Calculated properties

Task: estimate the LDA result for diamond-cubic Ge (Fd-3m).
Answer: volume of the unit cell 178.7 Å³, number of atoms in the cell 8 and volume per atom 22.34 Å³

Q: What does r2SCAN give for CrAu7 (Fm-3m)?
A: The unit-cell volume (32 atoms) is 554.2 Å³ and the volume per atom is 17.32 Å³.

Q: What does BLYP give for cubic Laves phase LaAl2 (Fd-3m)?
A: The unit cell volume (Z = 8) is 569.5 Å³.

Q: What does HSE06 give for ZrGeO4 (I41/a)?
A: The volume of the conventional unit cell (Z = 4) is 249.4 Å³.

Q: What does r2SCAN+rVV10 give for La2ReO4Cl2 (Cmmm)?
A: The volume of the unit cell is 691.2 Å³ and the number of atoms in the cell is 36.

Task: estimate the r2SCAN+D4 result for demicheleite-(Br) (BiSBr) (Pnma).
Answer: unit-cell volume 333.1 Å³, number of atoms in the cell 12 and volume per atom 27.76 Å³

Q: What does rVV10 give for C4Br4S3 (P-1, No. 2)?
A: The cell volume (Z = 2) is 491.4 Å³ and the volume per atom is 22.34 Å³.

Task: estimate the vdW-DF2 result for CsCl-type HoRh.
Answer: volume of the conventional unit cell 42.60 Å³, number of formula units Z 1 and volume per atom 21.30 Å³

Q: What does r2SCAN+rVV10 give for FeSbTe (P21/c, No. 14)?
A: The cell volume V is 241.9 Å³ and the number of atoms in the cell is 12.

Q: What does MACE-MPA-0 (machine-learned potential) give for AgScS2 (R3m, No. 160)?
A: The conventional cell volume (hexagonal axes, Z = 3) is 256.5 Å³ and the volume per atom is 21.38 Å³.

Q: What does PBE give for Sc4AlSn (P-6m2, No. 187)?
A: The volume of the unit cell is 132.6 Å³, the number of formula units Z is 1 and the volume per atom is 22.10 Å³.

Q: What does PBE give for HfCoGa5 (P4/mmm)?
A: The unit cell volume is 113.6 Å³ and the number of atoms in the cell is 7.